At the r²SCAN+rVV10 level, CeHICl (space group P6<sub>3</sub>mc) shows a volume of the conventional unit cell of 203.4 Å³ and a number of formula units Z of 2.
At the Stillinger-Weber (force field) level, Zn4SSeTe2 (space group I-42m) shows a volume of the conventional unit cell (16 atoms) of 398.7 Å³.
At the r²SCAN level, Ti<sub>3</sub>Ta<sub>2</sub>N<sub>4</sub> (space group P-3m1) shows a unit cell volume (9 atoms) of 96.93 Å³ and a volume per atom of 10.77 Å³.
At the r²SCAN level, SnGe<sub>4</sub>S<sub>2</sub>Te<sub>3</sub> (space group R3m) shows a unit cell volume (hexagonal axes) of 782.9 Å³, a number of atoms in the cell of 30 and a volume per atom of 26.10 Å³.